B7 P8 Sb1 (P-6m2)
functional: PBE+D3(BJ)
volume of the conventional unit cell: 255.3 Å³
number of formula units Z: 1
volume per atom: 15.96 Å³

Ba2 Ge1 Sb1 Se5 (Cmc21)
functional: r²SCAN+rVV10
cell volume (Z = 4): 1062 Å³

As1 Ba2 Li3 Sb2 Sr1 (Amm2)
functional: PET-OMat-S (machine-learned potential)
cell volume V: 544.1 Å³
number of atoms in the cell: 18

Fe1 Mn1 Ni2 (C2)
functional: GGA-PBEsol
remark: doubtful
cell volume V: 256.8 Å³
number of formula units Z: 6

Cr1 Os1 Ta2 (P4/mmm)
functional: GGA-PBEsol
cell volume (4 atoms): 60.09 Å³
volume per atom: 15.02 Å³

K1 Nd1 Se2 (R-3m)
functional: r²SCAN
cell volume (hexagonal axes, Z = 3): 371.9 Å³

YInHf2O7 (Imma)
functional: SevenNet-l3i5 (machine-learned potential)
unit cell volume: 576.0 Å³
number of atoms in the cell: 44

Cu1 Ge1 Sc1 (P-62m)
functional: GGA-PBEsol
cell volume V: 141.4 Å³
number of atoms in the cell: 9

As4 S3 Y8 (C2/m)
functional: r²SCAN
unit cell volume (Z = 2): 728.7 Å³
volume per atom: 24.29 Å³

Y4Ga2O (I4/mmm)
functional: r²SCAN
conventional cell volume: 323.0 Å³
number of formula units Z: 2

Ca2CoSbO6 (P21/c)
functional: r²SCAN+U
unit cell volume: 231.6 Å³
number of atoms in the cell: 20

Ni1 Sn2 Zn1 (P-3m1)
functional: PET-OMat-S (machine-learned potential)
cell volume: 78.87 Å³
number of formula units Z: 1
volume per atom: 19.72 Å³